Within r2SCAN meta-GGA, WVO4 (tungsten vanadium oxide) (space group Cmmm, no. 65) (remark: not the ground state) is found to have a magnetic moment per formula unit of 2.12 μB. MgPdPtAg intermetallic (space group F-43m, no. 216) was studied in r2SCAN meta-GGA, where its magnetic moment per formula unit equals 0.00 μB. Within DFT (PBEsol), tetragonal VEuO4 (space group I4_1/amd, no. 141) is found to have a magnetic moment per formula unit of 6.0 μB. GeNH (space group P-43m) was studied in r²SCAN+D4, where its magnetic moment per formula unit equals 0.00 μB. Within AM05, MoFeCo4Al2 intermetallic (space group R-3m, no. 166) (remark: another spin order may be lower) is found to have a magnetic moment per formula unit of 7.32 μB. Within r²SCAN+rVV10, Ti2GeSe (space group Pmma) is found to have a magnetic moment per formula unit of 0.00 μB. Within r2SCAN meta-GGA, Mg2Sc6CS (space group Fm-3m, no. 225) is found to have a magnetic moment per formula unit of 0.57 μB. Hf2Ta2Cu3 intermetallic (space group P6/mmm, no. 191) was studied in r2SCAN meta-GGA, where its magnetic moment per formula unit equals 0.00 μB. Within r2SCAN meta-GGA, Fe4SrBaP3Br3 (space group Amm2, no. 38) (remark: another spin order may be lower) is found to have a magnetic moment per formula unit of 12.08 μB. Mn2Sr2SbAs3 (space group Imm2, no. 44) was studied in r²SCAN+rVV10, where its magnetic moment per formula unit equals 0.00 μB. Within r2SCAN meta-GGA, TiRh6B3 (space group P63mc) is found to have a magnetic moment per formula unit of 0.00 μB. Within DFT (PBEsol), Mn5Pt (space group Cmmm) (remark: doubtful; another spin order may be lower) is found to have a magnetic moment per formula unit of 0.93 μB.